Calculated properties

B2Ir2Mg [Fddd] by r2SCAN => total spin moment 0.00 μB per formula unit
Ca4NiCo3 [Pmm2] by LDA (remark: another spin order may be lower) => total spin moment 2.16 μB/formula unit
Be24C9N6Sc2 [P-31m] by r2SCAN => magnetic moment 0.00 μB per formula unit
VBiO2F2 [C2/c] by r2SCAN => total magnetic moment 0.00 μB per formula unit
CsI3Zn [Cmc21] by r2SCAN+rVV10 => total magnetic moment per formula unit 0.00 μB
Co4Ta [I4/m] by PBEsol (remark: doubtful: it relaxed to a cell whose proportions differ from the given one's by over 8%; another spin order may be lower) => net moment 3.30 μB per formula unit
AgInSnS4 [Imma] by r2SCAN+rVV10 => magnetic moment per formula unit 0.00 μB
Co2Fe [P-3m1] by revPBE => total spin moment 5.69 μB per formula unit
GdOPRh [P4/nmm] by r2SCAN => net moment 0.00 μB per formula unit
titanium phosphide [Fm-3m] by PBEsol => magnetic moment 0.00 μB/formula unit
BiLa4Te3 [I4/mmm] by r2SCAN+rVV10 => magnetic moment per formula unit 0.00 μB
BaO8P2V [C2/m] by r2SCAN+U => net magnetic moment per formula unit 0.00 μB